r2SCAN shifted to the HSE06 gap gives RbTl2ScF6 (space group P21/c) a direct-transition absorption onset at α = 1 × 10⁴ cm⁻¹ of 5.84 eV, a computed E_onset − E_g of 0.10 eV, a direct-transition absorption onset at α = 10 × 10⁴ cm⁻¹ of 6.01 eV, an α_dir(589 nm) of 0.00 per μm and an ideal PCE at 0.5 μm absorber thickness (direct transitions only) of 0.0 %.